SSc2Si in I4_1/amd | DFT (r2SCAN) | bulk modulus 89 GPa
Co3Ru (10-11) in P-6m2, Co termination above Co and Co and, on the other side, Ru termination above Co | DFT (r2SCAN) | average surface energy of the two slab faces 2.41 J m-2 | mean tensile surface stress τ (in-plane average) 1.9 N/m